Task: estimate the r2SCAN+rVV10 result for Bi2Se3(0001)/Sr4As2O(001).
Answer: work of separation 0.545 J/m², shortest distance across 3.20 Å and interface dipole 1.10 eV

Q: What does r2SCAN+rVV10 give for P-3c1 Mg4Ta2O9(0001) on F-43m CdTe(111)B?
A: The work of separation is 0.753 J/m², the shortest distance across is 2.23 Å and the interface dipole is -0.914 eV.

Q: What does r2SCAN+rVV10 give for LaYO3(100)/CuAlTe2(110)?
A: The work of separation is 1.45 J/m², the shortest distance across is 1.73 Å and the interface dipole is -1.46 eV.

Q: What does r2SCAN+rVV10 give for ZnGeP2(100)/Cu2ZnSnS4(100)?
A: The work of separation is 2.03 J/m², the shortest distance across is 2.22 Å and the interface dipole is -0.0481 eV.

Q: What does r2SCAN+rVV10 give for Cmcm TiSi2(021) on Fd-3m YRh2(110)?
A: The work of separation is 4.13 J/m², the shortest distance across is 2.28 Å and the contact potential is 0.64 eV.

Q: What does r2SCAN+rVV10 give for Nb(110)/CsAgO(101) (remark: this method failed a lab check: work of separation)?
A: The work of separation is 2.00 J/m².

Q: What does r2SCAN+rVV10 give for In(101) on CdF2(110) (fluorite structure) (remark: this method failed a lab check: a work of adhesion's change between two substrates)?
A: The work of separation is 0.870 J/m² and the work of adhesion (at most twice the metal's surface energy) is 0.871 J/m².

Q: What does r2SCAN+rVV10 give for the In2O3(110) (bixbyite type)–Hf(0001) interface (remark: the interface didn't stay intact; this method failed its lab check)?
A: The work of separation is 5.13 J/m², the work of adhesion (at most twice the metal's surface energy) is 4.33 J/m² and the contact angle is 0 degrees.

Q: What does r2SCAN+rVV10 give for RbH(110)/ferroelectric orthorhombic HfO2(110)?
A: The work of separation is 1.32 J/m², the shortest distance across is 2.01 Å and the interface dipole is -1.59 eV.

Q: What does r2SCAN+rVV10 give for TiIr3(110)/cubic ZnS(110) (remark: this method failed a lab check: work of separation)?
A: The work of separation is 2.45 J/m².

Q: What does r2SCAN+rVV10 give for the delafossite-structured CuAlO2(01−12)–Cu(001) interface (remark: this method failed a lab check: a work of adhesion's change between two substrates)?
A: The work of separation is 1.32 J/m², the work of adhesion (at most twice the metal's surface energy) is 1.32 J/m² and the contact angle is 110 degrees.

Task: estimate the r2SCAN+rVV10 result for Nb3Sn(111)/NaTmS2(0001) (remark: this method failed a lab check: work of separation).
Answer: work of separation 1.08 J/m²